tetragonal Al2Cu4MnTi (space group #123); DFT (r2SCAN); mean net atomic charge of Ti from Bader analysis: 1.33 e; mean net atomic charge of Mn from Bader analysis: 0.62 e; mean net atomic charge of Cu from Bader analysis: -1.14 e; mean net atomic charge of Al from Bader analysis: 1.30 e
hexagonal Ta2BP (space group #194); DFT (r2SCAN); mean net atomic charge of Ta from Bader analysis: 1.54 e; mean net atomic charge of B from Bader analysis: -1.74 e; mean net atomic charge of P from Bader analysis: -1.33 e
monoclinic Cs3Ge2S4 (space group #15); r2SCAN+rVV10; mean net atomic charge of Cs from Bader analysis: 0.81 e; mean net atomic charge of Ge from Bader analysis: 0.83 e; mean net atomic charge of S from Bader analysis: -1.02 e
Sc2RhAl (space group Fm-3m); DFT (r2SCAN); mean net atomic charge of Sc from Bader analysis: 1.49 e; mean net atomic charge of Rh from Bader analysis: -2.14 e; mean net atomic charge of Al from Bader analysis: -0.85 e